Computed values

r²SCAN+rVV10 run on VTc(100) deposited on Ca₃SnO(100) (remark: this method failed a lab check: work of separation) finished: ideal work of separation (W_sep) = 1.36 J/m2
r²SCAN+rVV10 run on AlP(111)A deposited on hexagonal ZnS(0001)B [4H polytype] finished: ideal work of separation (W_sep) = 2.50 J/m2, shortest distance across the interface = 2.26 angstrom, dipole-induced potential shift at the interface = -0.622 eV
r²SCAN+rVV10 run on P-4m2 AlGaAs2(001) [zincblende (100)] on F-43m ZnTe(110) finished: ideal work of separation (W_sep) = 0.262 J/m2, shortest distance across the interface = 2.45 angstrom, dipole-induced potential shift at the interface = 8.05e-05 eV
r²SCAN+rVV10 run on Pnma LaYO3(001) on Fm-3m GeTe(100), fit 3 finished: ideal work of separation (W_sep) = 0.961 J/m2, shortest distance across the interface = 1.90 angstrom, dipole-induced potential shift at the interface = -1.83 eV
r²SCAN+rVV10 run on I-42d ZnSnAs2(100) on I-42d CdSnAs2(100), fit 2 finished: ideal work of adhesion = 1.74 J/m2, minimum film–substrate interatomic distance = 2.48 angstrom
r²SCAN+rVV10 run on Pt(111) on RuO2(101) (rutile structure) finished: separation work = 1.95 J/m2, W_adh (upper limit 2 × metal surface energy) = 1.95 J/m2, wetting angle θ = 94 °, vertical distance across the interface = 1.88 angstrom
r²SCAN+rVV10 run on Lu₂O₃(100) deposited on 4H SiC(11-20) finished: ideal work of separation (W_sep) = 1.80 J/m2, shortest distance across the interface = 1.63 angstrom, dipole-induced potential shift at the interface = -0.518 eV
r²SCAN+rVV10 run on Sb(0001) deposited on Ru₂Si(010) finished: ideal work of separation (W_sep) = 1.74 J/m2, shortest distance across the interface = 2.55 angstrom, Φ(film) − Φ(substrate) = -0.789 eV
r²SCAN+rVV10 run on SrTe(100) deposited on Ba₃SiO₅(001) finished: ideal work of separation (W_sep) = 0.59 J/m2, shortest distance across the interface = 2.30 angstrom, dipole-induced potential shift at the interface = 2.40 eV
r²SCAN+rVV10 run on InGaSb₂(100) [zincblende (110)] deposited on Ca₂AsI(10-14), fit 2 finished: ideal work of separation (W_sep) = 0.598 J/m2, shortest distance across the interface = 2.74 angstrom, dipole-induced potential shift at the interface = 1.02 eV
r²SCAN+rVV10 run on LaS(100) deposited on Cu(100) finished: ideal work of separation (W_sep) = 1.73 J/m2, shortest distance across the interface = 2.74 angstrom, Φ(film) − Φ(substrate) = -2.59 eV
r²SCAN+rVV10 run on PtSe₂(0001) deposited on Ag₂O₃(010) (remark: this method failed a lab check: work of separation) finished: ideal work of separation (W_sep) = 1.12 J/m2
r²SCAN+rVV10 run on tetragonal GeO₂(110) deposited on CdZnTe₂(100) [zincblende (110)] finished: ideal work of separation (W_sep) = 0.85 J/m2, shortest distance across the interface = 2.24 angstrom, dipole-induced potential shift at the interface = 1.12 eV
r²SCAN+rVV10 run on NbB(001) deposited on TaN(10-11) [P-62m] finished: ideal work of separation (W_sep) = 3.69 J/m2, shortest distance across the interface = 1.53 angstrom, Φ(film) − Φ(substrate) = -0.560 eV
r²SCAN+rVV10 run on Nb₃B₂(111) deposited on YB₁₂(111) finished: ideal work of separation (W_sep) = 5.55 J/m2, shortest distance across the interface = 1.70 angstrom
r²SCAN+rVV10 run on Ca₃AsN(100) deposited on tetragonal BaTiO₃(110) finished: ideal work of separation (W_sep) = 1.24 J/m2, shortest distance across the interface = 2.22 angstrom, dipole-induced potential shift at the interface = -1.26 eV